First-principles data

With r²SCAN, we obtain for MgCu2 [Fd-3m] an isochoric heat capacity (50 K) of 17.4 J/(mol K), an isochoric heat capacity (100 K) of 45.3 J/(mol K), an isochoric heat capacity (200 K) of 64.8 J/(mol K), an isochoric heat capacity (298 K) of 70.2 J/(mol K), an isochoric heat capacity (600 K) of 73.5 J/(mol K) and an isochoric heat capacity (1000 K) of 74.4 J/(mol K). In experiments on it, the heat capacity is 73.41 J/(mol K) (290 to 373 K, mean over 17-100 C).
With PBEsol+DMFT, we obtain for Ca3NbO4 [P2/c] (on the lattice of Ca3VO4) an electronic heat capacity coefficient γ of 6.440 mJ/(mol K²).
With PBEsol+DMFT, we obtain for RuCo2AgCu4 [R-3m] an electronic heat capacity coefficient γ of 99.28 mJ/(mol K²).
With r²SCAN, we obtain for ordered Hf0.25Zr0.75 [P6_3/mmc] an energy above hull of 34 meV/atom, a cohesive energy of 5.85 eV/atom, a states at Fermi level of 0.70 per eV per atom, an unenhanced Sommerfeld coefficient of 1.65 mJ/(mol K²), a density of 8.08 g/cm³ and a formation energy with spin-orbit coupling of 0.009 eV/atom.
Calculations on Ca2CrSbO6 [P2_1/m] with r2SCAN+U yield a vibrational entropy (50 K) of 6 J/(mol K), a vibrational entropy (100 K) of 35 J/(mol K), a vibrational entropy (200 K) of 111 J/(mol K), a vibrational entropy (298 K) of 179 J/(mol K), a vibrational entropy (600 K) of 330 J/(mol K) and a vibrational entropy (1000 K) of 451 J/(mol K).
With PBEsol+DMFT, we obtain for ordered FeS0.25Te0.75 [P4mm] (+4.5% biaxial strain in the (001) plane, other dimensions held) an electronic heat capacity coefficient γ of 15.576 mJ/(mol K²).
With PBEsol+DMFT, we obtain for an Ir2Co(001) slab [C2/m] (12.0 Å film) an electronic heat capacity coefficient γ of 20.754 mJ/(mol K²).
Calculations on Ca3Au9Sb2 [Immm] with r²SCAN yield an energy above hull of 98 meV/atom, a cohesive energy of 3.50 eV/atom, a states at Fermi level of 0.30 per eV per atom, an unenhanced Sommerfeld coefficient of 9.9 mJ/(mol K²), a density of 11.51 g/cm³ and a formation energy with spin-orbit coupling of -0.491 eV/atom.
With r2SCAN, harmonic, we obtain for NbMo3Co4Si4 [Cm] a ratio of the lowest phonon gap's upper edge to its lower (1 if there is no gap) by r2SCAN of 1.05, a zero-point energy by r2SCAN of 48.5 meV per atom and a vibrational entropy at 298 K by r2SCAN of 275 J/(mol K).
Calculations on Nb3CoBi [P2_1/m] with PBEsol+DMFT yield an electronic heat capacity coefficient γ of 11.090 mJ/(mol K²).
Calculations on BeHfTe [Cmcm] with r2SCAN+rVV10 yield an energy above hull of 0.0 meV/atom, a cohesive energy of 5.02 eV/atom, a states at Fermi level of 0.21 per eV per atom, an unenhanced Sommerfeld coefficient of 1.50 mJ/(mol K²), a density of 8.72 g/cm³ and a formation energy with spin-orbit coupling of -0.658 eV/atom.
With r2SCAN, harmonic, at constant volume, we obtain for LaTiSbO6 [P312] a harmonic heat capacity at 298 K by r2SCAN of 170.1 J/(mol K).